Calculated properties

compound & symmetry & functional & result & experiment \\
\hline
hexagonal Li2O2 & P63/mmc & r²SCAN+rVV10 & crystallographic density D$_{x}$ 2.42 g/cm³; energy relative to competing phases -45 meV per atom; E$_{coh}$ 3.80 eV atom⁻¹ & density = 2.31 g/cm³ \\
Cr$_{2}$V$_{3}$Se$_{6}$ & R-3 & r²SCAN & crystallographic density D$_{x}$ 5.80 g/cm³; E$_{coh}$ 4.26 eV atom⁻¹ & - \\
Pb2As2O7 & C2 & r²SCAN & crystallographic density D$_{x}$ 6.18 g/cm³; energy relative to competing phases 41 meV per atom; E$_{coh}$ 4.23 eV atom⁻¹ & Pb2As2O7 (phase not stated): density = 6.85 g/cm³ (288 K) \\
K$_{2}$PtH$_{3}$ & Cmmm & r²SCAN & crystallographic density D$_{x}$ 3.81 g/cm³; energy relative to competing phases 26 meV per atom; E$_{coh}$ 2.82 eV atom⁻¹ & - \\
S$_{2}$O$_{7}$I$_{3}$Cl$_{3}$ & P1 & PBE+D3 & crystallographic density D$_{x}$ 3.09 g/cm³ & - \\
Rb$_{3}$Fe$_{2}$Cl$_{9}$ & P-3m1 & r²SCAN+U & crystallographic density D$_{x}$ 3.09 g/cm³ & - \\
CaAlSiH & P-3m1 & r²SCAN+D3 & crystallographic density D$_{x}$ 2.31 g/cm³; energy relative to competing phases 16 meV per atom & - \\
Co$_{2}$(AsO$_{4}$)F & I4$_{1}$/amd & r²SCAN+rVV10 & crystallographic density D$_{x}$ 4.74 g/cm³; E$_{coh}$ 4.68 eV atom⁻¹ & - \\
InSb$_{2}$S$_{4}$Cl & C2/m & r²SCAN+rVV10 & crystallographic density D$_{x}$ 4.45 g/cm³; energy relative to competing phases -9 meV per atom; E$_{coh}$ 3.35 eV atom⁻¹ & - \\
MgMn4Ni4Pt & R-3m & r²SCAN & crystallographic density D$_{x}$ 8.46 g/cm³; energy relative to competing phases 80 meV per atom; E$_{coh}$ 4.23 eV atom⁻¹; density of states at the Fermi energy 0.44 per eV per atom & - \\
Sr$_{2}$BiNbO$_{6}$ & Pc & r²SCAN & crystallographic density D$_{x}$ 6.43 g/cm³; energy relative to competing phases 38 meV per atom; E$_{coh}$ 5.63 eV atom⁻¹ & - \\
Eu$_{2}$SiSe$_{4}$ & P2$_{1}$/m & r²SCAN+rVV10 & crystallographic density D$_{x}$ 5.82 g/cm³; energy relative to competing phases -4 meV per atom; E$_{coh}$ 4.48 eV atom⁻¹ & - \\
HfCo$_{3}$B & Pm-3m & r²SCAN & crystallographic density D$_{x}$ 10.73 g/cm³; E$_{coh}$ 5.65 eV atom⁻¹; density of states at the Fermi energy 0.25 per eV per atom & - \\
orthorhombic perovskite BaTiO$_{3}$ & - & r²SCAN & crystallographic density D$_{x}$ 5.95 g/cm³; E$_{coh}$ 6.46 eV atom⁻¹ & BaTiO3 (phase not stated): density = 6.017 g/cm³ (annealed commercial powder, X-ray diffraction) \\
tetragonal WO$_{3}$ & P4/nmm & r²SCAN+rVV10 & crystallographic density D$_{x}$ 6.96 g/cm³; energy relative to competing phases 18 meV per atom; E$_{coh}$ 6.55 eV atom⁻¹ & WO3 (P21/c): density = 7.16 g/cm³, cohesive energy = 2439.8 kJ/mol (standard enthalpy of atomisation at 298 K) \\
RbTlAu$_{2}$I$_{4}$ & P2/m & r²SCAN+rVV10 & crystallographic density D$_{x}$ 6.44 g/cm³; energy relative to competing phases 72 meV per atom; E$_{coh}$ 2.66 eV atom⁻¹ & - \\